First-principles data

Crystal; Symmetry; Method; Remark; Result
erlichmanite (OsS₂); -; PET-OMAD-S (machine-learned potential); -; "cell volume V 175.5 Å³; number of formula units Z 4"
Y₂Sc₆AlInN₁₀; P1; DFT-LDA; -; cell volume V (20 atoms) 229.2 Å³
LaV₂Si₂C; P4/mmm; PET-MAD-S 1.6 (machine-learned potential); -; "cell volume V (6 atoms) 92.09 Å³; volume per atom 15.35 Å³"
FePO₄; I-43d; r2SCAN+U; -; "cell volume V 1190 Å³; number of atoms in the cell 72; volume per atom 16.53 Å³"
kotulskite (PdTe); P6₃/mmc; PET-OMat-S (machine-learned potential); -; "cell volume V 88.16 Å³; number of formula units Z 2"
C₁₈H₁₀Cl₂O₂S₂; P2₁/c; r2SCAN+D4; -; "cell volume V 753.6 Å³; number of atoms in the cell 68"
TaNi2; I4/mmm; r2SCAN meta-GGA; -; cell volume V (Z = 2) 77.40 Å³
KCo₄F₁₃; I-4; PBE+U; -; cell volume V (Z = 2) 442.8 Å³
SnGe2Si; Cm; GGA-PBE; -; "cell volume V 412.7 Å³; number of formula units Z 4"
Sc₅MgIn₂; Amm2; r2SCAN meta-GGA; -; "cell volume V (16 atoms) 366.4 Å³; volume per atom 22.90 Å³"
CaMg2Bi2; P-3m1; PET-OMAD-S (machine-learned potential); -; "cell volume V 147.3 Å³; number of formula units Z 1; volume per atom 29.45 Å³"
RbCuRuCl₆; C2; r2SCAN+rVV10; -; "cell volume V 486.4 Å³; number of atoms in the cell 18; volume per atom 27.02 Å³"
ZrO2; P42/nmc; PET-OMAD-S (machine-learned potential); -; "cell volume V 66.50 Å³; number of formula units Z 2"
NbVGe₄; C2/m; r2SCAN meta-GGA; -; "cell volume V 184.9 Å³; number of atoms in the cell 12"
Ag3CuS2; I41/amd; GGA-PBEsol; -; "cell volume V 820.8 Å³; number of formula units Z 8"
LuC₃O₆H₃; R3m; MACE-MPA-0 (machine-learned potential); -; cell volume V (hexagonal axes, Z = 3) 364.9 Å³
antifluorite Mg₂Ge; -; GGA-PBEsol; -; cell volume V (Z = 4) 257.2 Å³
HfTaNb₂C₄; P2/m; r2SCAN meta-GGA; -; cell volume V (Z = 1) 91.84 Å³
La₂O₂ClI; P4mm; DFT-LDA; doubtful: it relaxed to a cell whose proportions differ from the given one's by over 8%; "cell volume V 129.2 Å³; number of atoms in the cell 6; volume per atom 21.53 Å³"
Mg₄STe₃; Cm; DFT-LDA; -; cell volume V (16 atoms) 479.2 Å³
La4AgAuSi4; Cm; WC; -; "cell volume V 475.3 Å³; number of atoms in the cell 20"
Sr₄PbSe₅; I4/m; HSE06 hybrid DFT; -; "cell volume V 611.4 Å³; number of formula units Z 2"
Al₄TeSe₂S; P3m1; PBE+D3(BJ); -; "cell volume V 201.1 Å³; number of formula units Z 1"
MgGeN2; P-4m2; r2SCAN+rVV10; -; cell volume V (4 atoms) 46.24 Å³